DFT results

When V₂GaAl₂ in C2/c, No. 15 is calculated with r²SCAN, the plasma frequency is 1.58 eV, the rms Fermi velocity ⟨v_F²⟩^(1/2) is 1.86 ×10⁵ m/s, the ρλ is 40.4 ×10⁻¹⁶ Ω m², the minimum plasma frequency is 1.50 eV, the maximum plasma frequency is 1.73 eV and the ρ × λ (best axis) is 36.1 ×10⁻¹⁶ Ω m².

We ran r²SCAN on CrMn₂GeN in P-4m2, No. 115 and found that its plasma frequency is 3.55 eV, its rms Fermi velocity ⟨v_F²⟩^(1/2) is 4.43 ×10⁵ m/s, its ρλ is 17.6 ×10⁻¹⁶ Ω m², its minimum plasma frequency is 2.07 eV, its maximum plasma frequency is 4.09 eV and its ρ × λ (best axis) is 13.5 ×10⁻¹⁶ Ω m².

When Ti₅MnRh₆ in P2/m, No. 10 is calculated with r²SCAN, the plasma frequency is 2.94 eV, the rms Fermi velocity ⟨v_F²⟩^(1/2) is 2.60 ×10⁵ m/s, the ρλ is 16.3 ×10⁻¹⁶ Ω m², the minimum plasma frequency is 2.41 eV, the maximum plasma frequency is 3.48 eV and the ρ × λ (best axis) is 11.8 ×10⁻¹⁶ Ω m².

We ran r²SCAN on SrCuGa3 in Cmcm and found that its plasma frequency is 5.73 eV, its rms Fermi velocity ⟨v_F²⟩^(1/2) is 8.61 ×10⁵ m/s, its ρλ is 13.5 ×10⁻¹⁶ Ω m², its minimum plasma frequency is 5.19 eV, its maximum plasma frequency is 6.35 eV and its ρ × λ (best axis) is 11.2 ×10⁻¹⁶ Ω m².

We ran r²SCAN on MgRhCuIn in Pmmm, No. 47 and found that its plasma frequency is 5.97 eV, its rms Fermi velocity ⟨v_F²⟩^(1/2) is 7.20 ×10⁵ m/s, its ρλ is 10.5 ×10⁻¹⁶ Ω m², its minimum plasma frequency is 5.11 eV, its maximum plasma frequency is 6.39 eV and its ρ × λ (best axis) is 9.37 ×10⁻¹⁶ Ω m².

We ran r²SCAN on Zr₆RhSe₂ in P-62m, No. 189 and found that its plasma frequency is 3.22 eV, its rms Fermi velocity ⟨v_F²⟩^(1/2) is 3.78 ×10⁵ m/s, its ρλ is 18.8 ×10⁻¹⁶ Ω m², its minimum plasma frequency is 1.87 eV, its maximum plasma frequency is 4.91 eV and its ρ × λ (best axis) is 8.30 ×10⁻¹⁶ Ω m².

We ran r²SCAN on Mg₅In₄Bi in P4/mmm, No. 123 and found that its plasma frequency is 8.28 eV, its rms Fermi velocity ⟨v_F²⟩^(1/2) is 12.1 ×10⁵ m/s, its ρλ is 9.13 ×10⁻¹⁶ Ω m², its minimum plasma frequency is 6.97 eV, its maximum plasma frequency is 8.87 eV and its ρ × λ (best axis) is 8.16 ×10⁻¹⁶ Ω m².

We ran r²SCAN on Hf4InSn in Cmmm and found that its plasma frequency is 3.77 eV, its rms Fermi velocity ⟨v_F²⟩^(1/2) is 4.11 ×10⁵ m/s, its ρλ is 15.5 ×10⁻¹⁶ Ω m², its minimum plasma frequency is 3.01 eV, its maximum plasma frequency is 4.10 eV and its ρ × λ (best axis) is 13.0 ×10⁻¹⁶ Ω m².

When Y₂In in P-62m, No. 189 is calculated with r²SCAN, the plasma frequency is 2.90 eV, the rms Fermi velocity ⟨v_F²⟩^(1/2) is 3.90 ×10⁵ m/s, the ρλ is 24.5 ×10⁻¹⁶ Ω m², the minimum plasma frequency is 1.13 eV, the maximum plasma frequency is 4.76 eV and the ρ × λ (best axis) is 9.48 ×10⁻¹⁶ Ω m².

When TaVGe₄ in C2/m, No. 12 is calculated with r²SCAN, the plasma frequency is 5.03 eV, the rms Fermi velocity ⟨v_F²⟩^(1/2) is 6.79 ×10⁵ m/s, the ρλ is 14.0 ×10⁻¹⁶ Ω m², the minimum plasma frequency is 3.99 eV, the maximum plasma frequency is 5.49 eV and the ρ × λ (best axis) is 12.0 ×10⁻¹⁶ Ω m².

When MnSc₃S₆ in R3, No. 146 is calculated with r²SCAN, the plasma frequency is 1.19 eV, the rms Fermi velocity ⟨v_F²⟩^(1/2) is 1.66 ×10⁵ m/s, the ρλ is 59.6 ×10⁻¹⁶ Ω m², the minimum plasma frequency is 1.10 eV, the maximum plasma frequency is 1.37 eV and the ρ × λ (best axis) is 46.1 ×10⁻¹⁶ Ω m².

We ran r²SCAN on Sr2MgPd4P3 in P-4m2 and found that its plasma frequency is 3.76 eV, its rms Fermi velocity ⟨v_F²⟩^(1/2) is 4.54 ×10⁵ m/s, its ρλ is 16.9 ×10⁻¹⁶ Ω m², its minimum plasma frequency is 3.25 eV, its maximum plasma frequency is 4.00 eV and its ρ × λ (best axis) is 14.4 ×10⁻¹⁶ Ω m².